DFT results

1. amorphous As–Te (10 at.% As and 90 at.% Te): r2SCAN+rVV10 (remark: a learned potential made the glass; its conductivities tend to be high) minimum thermal conductivity at 300 K (Cahill-Pohl model) 0.22 W m⁻¹ K⁻¹, Cahill–Pohl κ<sub>min</sub> in the high-temperature limit 0.22 W m⁻¹ K⁻¹, speed of sound (longitudinal) 2.12 km/s, shear wave speed 1.14 km/s